DFT results

formula & space group & system & functional & result \\
\hline
ZnS1−xOx (x = 0.033) & P6_3mc & random mixed crystal & hybrid DFT (HSE06) & computed E_g (with SOC) 3.18 eV; computed band gap bowing parameter 6.59 eV \\
AgIn(Te1−xSx)2 (x = 0.625) & I-42d & random mixed crystal & hybrid DFT (HSE06) & computed E_g (with SOC) 1.06 eV; computed band gap bowing parameter 0.68 eV \\
Zr2Ir3Ge & R-3m & - & DFT (r2SCAN) & computed E_g (with SOC) 0.00 eV \\
LiPt4CdP & P4/mmm & - & hybrid DFT (HSE06) & computed E_g (with SOC) 0.00 eV \\
LiScUS4 & Imma & - & DFT (r2SCAN) & computed E_g (with SOC) 0.00 eV \\
BaAg2SnGe & P4/nmm & - & DFT (r2SCAN) & computed E_g (with SOC) 0.00 eV \\
W2Cr & I4/mmm & - & DFT (r2SCAN) & computed E_g (with SOC) 0.00 eV \\
MgxZn1−xTe (x = 0.489) & F-43m & random mixed crystal & hybrid DFT (HSE06) & computed E_g (with SOC) 2.42 eV; computed band gap bowing parameter 0.57 eV \\